DFT-r2SCAN run on CaY3Rh4 [P4/mmm] finished: reflectivity (450 nm) = 32 %, reflectivity (550 nm) = 45 %, reflectivity (633 nm) = 57 %, reflectivity (650 nm) = 59 %
DFT-r2SCAN run on Rb4BiPu3O12 [I4/mmm] finished: 300 K effective density of valence-band states NV = 3e+20 per cm³, energy separation to the next valence band of the same spin = 0.31 eV, separation of the valence-band edges of the two spin channels = 0.73 eV
DFT-HSE06 run on β-Sr2SiO4 [P21/c], C on O's site, site 4e at 0.35 0.23 0.82 (remark: further charges may be stable) finished: (2-/-) defect level above the top of the valence band = 4.54 eV, (2-/-) defect level below the bottom of the conduction band = 1.80 eV
PBE+D3 run on Na7Co2O6 [C2/c, No. 15] finished: calculated energy gap = 0.00 eV
rev-vdW-DF2 run on Te2O3F2 [P-1, No. 2], uniaxial [100] strain of +1.2% finished: V/N = 14.3 Å^3/atom
DFT-PBEsol run on MgPd2Ag [P4/mmm, No. 123] finished: heat of formation = -0.44 eV atom⁻¹
r2SCAN with spin–orbit coupling run on CdInSbTe [R3m, No. 160], electron transport (remark: The undoped crystal's own electrons and holes change the coefficient by 10 μV/K or more up to 10¹⁸ per cm³ at 900 K, and the second set's often at heavier doping and lower temperature too. Those values hang on the gap, and on giving electrons and holes the same relaxation time. r2SCAN usually makes a gap too narrow. HSE06 gives these bands a gap of 0.55 eV) finished: (S²σ/τ)_max at T = 600 K subject to abs(S) ≥ 100 μV/K = 2.0 ×10¹⁰ W/(m K² s)
DFT-r2SCAN run on Ni5CuAl2 [I4/mmm] finished: logarithmic volume derivative of the magnetic moment = 1.90, K = 195 GPa